Calculated properties

According to hybrid DFT (HSE06), antimony-site tellurium in rhombohedral SbI3 has a trap level E_t − E_v (+/0) of 1.22 eV, a trap depth E_c − E_t (+/0) of 1.39 eV, a trap level E_t − E_v (0/−) of 1.23 eV and a trap depth E_c − E_t (0/−) of 1.39 eV.
At the DD-RSH-CAM level, oxygen-site chlorine in α-Hf(HPO4)2·H2O (site 4e at 0.27 0.72 0.77) shows a trap level E_t − E_v (+/−) of 6.29 eV and a trap depth E_c − E_t (+/−) of 4.22 eV.
At the r²SCAN with HSE06 band edges level, magnesium-site lithium in F1 Mg1 Sb1 Sr1 in P4/nmm, No. 129 shows a trap level E_t − E_v (0/−) of 0.03 eV and a trap depth E_c − E_t (0/−) of 1.65 eV.
According to r²SCAN with HSE06 band edges, oxygen-site carbon in Ge1 O6 Se2 in P2_1/c, No. 14 (site 4e at 0.28 0.16 0.98) has a trap level E_t − E_v (−/2−) of 4.03 eV and a trap depth E_c − E_t (−/2−) of 1.80 eV.
According to hybrid DFT (HSE06), a cadmium-on-rubidium antisite defect in RbCdCl3 (rubidium cadmium chloride) in Pnma, No. 62 has a trap level E_t − E_v (+/0) of 3.75 eV, a trap depth E_c − E_t (+/0) of 1.37 eV, a trap level E_t − E_v (0/−) of 3.99 eV and a trap depth E_c − E_t (0/−) of 1.13 eV.
According to hybrid DFT (HSE06), Tl on In's site in amorphous InGaZnO4 (mean over sites) (remark: this method failed its lab check; a learned potential made the glass; often metastable) has a trap level E_t − E_v (0/−) of 3.07 eV, a trap depth E_c − E_t (0/−) of -0.37 eV, a trap level E_t − E_v (−/2−) of 2.55 eV, a trap depth E_c − E_t (−/2−) of 0.14 eV, a trap level E_t − E_v (0/2−) of 2.81 eV and a trap depth E_c − E_t (0/2−) of -0.12 eV.
At the hybrid DFT (HSE06) level, rubidium-site barium in Rb2YScTe4 (rubidium yttrium scandium telluride) in P2/m, No. 10 (site 1e at 0.5 0.5 0) shows a trap level E_t − E_v (+/0) of 1.70 eV and a trap depth E_c − E_t (+/0) of 0.06 eV.
According to DFT (r2SCAN), F on O's site next to N on O's site in ZrSiO4 in I41/amd (remark: F_O–N_O(+5) may not be converged; the host may rearrange around F_O–N_O(+5)) has a trap level E_t − E_v (5+/2+) of -0.01 eV.
According to DFT (r2SCAN), a complex of arsenic-site carbon and a vacancy on the arsenic sublattice in GaAs (gallium arsenide) has a trap level E_t − E_v (2+/0) of 0.05 eV and a trap level E_t − E_v (0/2−) of 0.89 eV.
According to hybrid DFT (HSE06), silicon-site aluminum in Zn2SiO4 phase III (remark: further charges may be stable) has a trap level E_t − E_v (0/−) of 1.32 eV and a trap depth E_c − E_t (0/−) of 3.38 eV.
According to r²SCAN with HSE06 band edges, interstitial hydrogen in BaGaF5 (barium gallium fluoride) in P2_12_12_1, No. 19 has a trap level E_t − E_v (+/−) of 6.11 eV and a trap depth E_c − E_t (+/−) of 2.43 eV.
At the r²SCAN+rVV10 with HSE06 band edges level, a vacancy on the sulfur sublattice in KCuS (potassium copper sulfide) in Pnma, No. 62 (remark: further charges may be stable) shows a trap level E_t − E_v (+/0) of 0.52 eV and a trap depth E_c − E_t (+/0) of 2.42 eV.